First-principles data

When S6SiZn4 (Cc) is calculated with DFT (r2SCAN), the hull distance is 70 meV atom⁻¹, the cohesive energy is 3.42 eV/atom and the mass per unit volume is 3.69 g/cc.
We ran DFT (r2SCAN) on DyO8P2Tb (I-4m2) (remark: 4f levels left out) and found that its hull distance is 0.0 meV atom⁻¹ and its mass per unit volume is 5.90 g/cc.
We ran r2SCAN+rVV10 on Ba3Sb3Ti (Cmce) and found that its hull distance is 47 meV atom⁻¹, its cohesive energy is 3.96 eV/atom, its mass per unit volume is 5.04 g/cc and its heat of formation with spin-orbit effects included is -1.102 eV/atom.
When PPbS4Tl (Pnma) is calculated with r2SCAN+rVV10, the hull distance is 0.0 meV atom⁻¹, the cohesive energy is 3.60 eV/atom, the mass per unit volume is 5.42 g/cc and the heat of formation with spin-orbit effects included is -0.492 eV/atom. Experimentally, it has a density of 5.405 g/cm³ (orthorhombic, X-ray density).
When C11H11NO5Zn (P-1) is calculated with r2SCAN+rVV10, the hull distance is 162 meV atom⁻¹, the cohesive energy is 4.97 eV/atom and the mass per unit volume is 1.76 g/cc.
We ran r2SCAN+rVV10 on BiBrSr2 (R-3m) and found that its hull distance is 72 meV atom⁻¹, its cohesive energy is 3.57 eV/atom, its mass per unit volume is 5.21 g/cc and its heat of formation with spin-orbit effects included is -1.578 eV/atom.
When BaS3U (Imma) is calculated with r2SCAN+rVV10, the hull distance is 30 meV atom⁻¹, the cohesive energy is 5.59 eV/atom and the mass per unit volume is 5.55 g/cc. Measurements on BaS3U (GdFeO3 type, Pnma) find a density of 5.6 g/cm³ (X-ray density, X-ray powder diffraction).
When CaCl6GaNp (P-31c) is calculated with r2SCAN+U, the hull distance is 96 meV atom⁻¹ and the mass per unit volume is 3.31 g/cc.
We ran r2SCAN+rVV10 on C19H14BrNO5 (P2_1) and found that its hull distance is 335 meV atom⁻¹, its cohesive energy is 5.15 eV/atom and its mass per unit volume is 1.70 g/cc.
When manganese silicon telluride (P-31c) is calculated with r2SCAN+rVV10, the hull distance is 3 meV atom⁻¹, the cohesive energy is 3.54 eV/atom, the mass per unit volume is 5.44 g/cc and the heat of formation with spin-orbit effects included is -0.343 eV/atom.
We ran r2SCAN+rVV10 on Rb5S5U (C2/m) and found that its hull distance is 59 meV atom⁻¹, its cohesive energy is 3.76 eV/atom, its mass per unit volume is 3.71 g/cc and its heat of formation with spin-orbit effects included is -1.449 eV/atom.
We ran r2SCAN+rVV10 on FrNa5P2 (Immm) and found that its hull distance is 30 meV atom⁻¹, its mass per unit volume is 2.68 g/cc and its heat of formation with spin-orbit effects included is -0.405 eV/atom.
We ran r2SCAN+U on Ba3CuO9Ta2 (C2/m) and found that its hull distance is 0.0 meV atom⁻¹, its mass per unit volume is 7.90 g/cc and its heat of formation with spin-orbit effects included is -3.059 eV/atom.
When BiIO2Yb (P2_1/m) is calculated with DFT (r2SCAN), the hull distance is 173 meV atom⁻¹, the cohesive energy is 4.20 eV/atom, the mass per unit volume is 7.85 g/cc and the heat of formation with spin-orbit effects included is -1.875 eV/atom.
We ran r2SCAN+rVV10 on C11H11BrN2O2S (P-1) and found that its hull distance is 298 meV atom⁻¹, its cohesive energy is 4.78 eV/atom and its mass per unit volume is 1.74 g/cc.
When AsBiCd2O6 (Cmc2_1) is calculated with DFT (r2SCAN), the hull distance is 0.0 meV atom⁻¹, the cohesive energy is 3.84 eV/atom, the mass per unit volume is 7.09 g/cc and the heat of formation with spin-orbit effects included is -1.366 eV/atom.
When Pb2HgO2F2 (C2/m) is calculated with DFT (r2SCAN), the hull distance is 0.0 meV atom⁻¹, the cohesive energy is 3.51 eV/atom, the mass per unit volume is 8.78 g/cc and the heat of formation with spin-orbit effects included is -1.492 eV/atom.
When Cl2IMnRb (P2_1/m) is calculated with r2SCAN+U+rVV10, the hull distance is 64 meV atom⁻¹, the mass per unit volume is 3.32 g/cc and the heat of formation with spin-orbit effects included is -1.617 eV/atom.
We ran DFT (r2SCAN) on Ca2O5Pu (C2/c) and found that its hull distance is 21 meV atom⁻¹, its cohesive energy is 5.77 eV/atom, its mass per unit volume is 5.60 g/cc and its heat of formation with spin-orbit effects included is -3.136 eV/atom.
When Mn2S6Te (C2/m) is calculated with r2SCAN+rVV10, the hull distance is 64 meV atom⁻¹, the cohesive energy is 3.57 eV/atom, the mass per unit volume is 3.84 g/cc and the heat of formation with spin-orbit effects included is -0.465 eV/atom.
When Cs2LuScS4 (P-3m1) is calculated with r2SCAN+rVV10, the hull distance is 4 meV atom⁻¹, the cohesive energy is 4.90 eV/atom and the mass per unit volume is 4.84 g/cc.
We ran r2SCAN+U on F7HfPu (P2_1) and found that its hull distance is 43 meV atom⁻¹ and its mass per unit volume is 6.11 g/cc.
We ran DFT (r2SCAN) on O6SrTe2 (P312) and found that its hull distance is 119 meV atom⁻¹, its cohesive energy is 4.16 eV/atom, its mass per unit volume is 5.25 g/cc and its heat of formation with spin-orbit effects included is -1.542 eV/atom.
We ran r2SCAN+rVV10 on AlCaRbTe3 (Cmcm) and found that its hull distance is 32 meV atom⁻¹, its cohesive energy is 3.64 eV/atom, its mass per unit volume is 4.17 g/cc and its heat of formation with spin-orbit effects included is -1.247 eV/atom.